Simulation summary

1. tetragonal TaNbSn (I4mm, #107): PBEsol, harmonic top of the phonon spectrum by PBEsol 230 cm⁻¹, most imaginary phonon (negative, or 0 if there is none) by PBEsol 0 cm⁻¹, lowest optical phonon at Γ (negative if imaginary) by PBEsol 153 cm⁻¹, mean frequency of Sn's vibrations by PBEsol 146 cm⁻¹, root-mean-square displacement of Sn along one axis at 298 K by PBEsol 0.066 Å, root-mean-square displacement of Sn along one axis at 0 K by PBEsol 0.033 Å
2. tetragonal Sm2Au2Cd (P4/mbm, #127): PBEsol, harmonic top of the phonon spectrum by PBEsol 144 cm⁻¹, most imaginary phonon (negative, or 0 if there is none) by PBEsol 0 cm⁻¹, lowest optical phonon at Γ (negative if imaginary) by PBEsol 40 cm⁻¹, mean frequency of Au's vibrations by PBEsol 81 cm⁻¹, root-mean-square displacement of Au along one axis at 298 K by PBEsol 0.099 Å, root-mean-square displacement of Au along one axis at 0 K by PBEsol 0.0354 Å